Calculated properties

Calculations on BaFeP2Rh [No. 119] (under uniaxial strain of +1% in the [001] direction) with r²SCAN yield an electronic DOS in a window of about ±0.2 eV centered on the Fermi energy of 0.366 states/eV per atom. Calculations on holes in delafossite copper tantalum nitride [No. 166] with r2SCAN with spin–orbit coupling (remark: The undoped crystal's own electrons and holes change the coefficient by 10 μV/K or more up to 10¹⁸ per cm³ at 600 K and up to 10¹⁹ at 900 K, and the second set's often at heavier doping and lower temperature too. Those values hang on the gap, and on giving electrons and holes the same relaxation time. r2SCAN usually makes a gap too narrow. HSE06 gives these bands a gap of 1.45 eV) yield a thermoelectric power at room temperature and a carrier density of 1e+18 cm⁻³ of 366 μV K⁻¹, a thermoelectric power at room temperature and a carrier density of 1e+19 cm⁻³ of 182 μV K⁻¹, a thermoelectric power at room temperature and a carrier density of 1e+20 cm⁻³ of 84 μV K⁻¹ and a thermoelectric power at room temperature and a carrier density of 1e+21 cm⁻³ of 85 μV K⁻¹. With r2SCAN+rVV10, we obtain for C6H16Br6N4O4Re [No. 2] a stiffness matrix element C11 of 38.1 GPa, a stiffness matrix element C12 of 12.9 GPa, a stiffness matrix element C13 of 12.0 GPa, a stiffness matrix element C22 of 35.1 GPa, a stiffness matrix element C23 of 10.2 GPa and a stiffness matrix element C33 of 21.0 GPa. With r2SCAN+rVV10, we obtain for C7H6AgF3N4O3S [No. 4] an average Bader volume per F atom of 15.1 Å^3. With r²SCAN, we obtain for Fe2Hf3In [No. 123] an indium 5p occupation number per atom of 2.4 and a DOS-weighted average of E − E_F over occupied In 5p states of -3.11 eV. With optB88-vdW, we obtain for a (101)-oriented surface of GaRuSr [No. 129] (d_slab = 15.1 Å) an electronic DOS in a window of about ±0.2 eV centered on the Fermi energy of 0.583 states/eV per atom. Calculations on vanadium(IV) telluride (VTe2) [No. 58] with PBEsol+SOC (remark: not the ground state) yield a calculated bandgap energy of 0.00 eV. With r²SCAN, we obtain for Ba2YF7 [Pnma] a calculated direct band gap of 6.99 eV.